Sn2Co2Au [Pmma, orthorhombic], constrained to the CuCo2Sn2 lattice by DFT-PBEsol → DOS near EF (about ±0.2 eV) 0.635 states/eV per atom, spin polarisation near the Fermi level -12.24 %, maximum local spin moment 0.236 μB